First-principles data

compound & symmetry & method & result \\
\hline
ZnCdVN$_3$ & Cm & r2SCAN & cell volume (Z = 8) 615.0 Å³ \\
MnCoGe$_2$ & P2$_1$/m & r2SCAN & cell volume (8 atoms) 116.3 Å³ \\
LiMn$_{11}$Ge$_{11}$O$_{33}$(CO$_3$) & P1 & HSE06 & cell volume (Z = 1) 733.8 Å³ \\
Co2PtNi5 & Cmmm & MACE-MPA-0 (machine-learned potential) & cell volume 186.4 Å³; number of atoms in the cell 16 \\
Pd$_2$In$_3$ & P$\bar{3}$m1 & SCAN & cell volume 98.27 Å³; number of atoms in the cell 5 \\
Bi$_4$As$_2$Te$_3$ & P$\bar{3}$m1 & SevenNet-l3i5+D3(BJ) (machine-learned potential) & cell volume (9 atoms) 272.1 Å³ \\
TiZrCGe & P-6m2 & PBEsol & cell volume 116.5 Å³; number of atoms in the cell 8 \\
ScOsGe & P$\bar{6}$2m & PBEsol & cell volume 142.1 Å³; number of atoms in the cell 9 \\